Simulation summary

- rhombohedral RuBiO3 (space group R3c, rhombohedral): DFT-PBEsol cell volume V (hexagonal axes) 353.6 Å³, number of formula units Z 6
- cubic Na6TeSeH2 (space group Fm-3m, cubic): OFR2 unit cell volume (Z = 4) 749.2 Å³
- zinc-blende TiC: RPBE unit-cell volume (Z = 4) 108.0 Å³, volume per atom 13.50 Å³
- MnBr3 (space group R3): r²SCAN+rVV10 volume of the unit cell (hexagonal axes) 650.6 Å³, number of formula units Z 6, volume per atom 27.11 Å³
- monoclinic Ga2In3As2Sb3 (space group C2, monoclinic): DFT-r2SCAN unit cell volume 596.8 Å³, number of formula units Z 2
- cubic Co2CuO4 (space group Fd-3m, cubic): DFT-PBE unit cell volume 535.4 Å³, number of formula units Z 8, volume per atom 9.560 Å³
- cubic BiAgCs2I6 (space group Fm-3m, cubic): DFT-PBEsol volume of the conventional unit cell 1702 Å³, number of atoms in the cell 40
- rhombohedral ordered Sn0.2Ge0.2Si0.6 (space group R3m, rhombohedral): r²SCAN+rVV10 volume of the conventional unit cell (hexagonal axes, 30 atoms) 695.2 Å³